Crystal  Symmetry  Functional  Remark  Fraction of the Wulff shape covered by the predominant {hkl} family [%]
GaSbTe2  R-3m  r²SCAN+rVV10  29% if the elements aren't told apart  23
Sc$_{3}$SiS$_{2}$  Immm  r²SCAN+rVV10  93% if the elements aren't told apart  60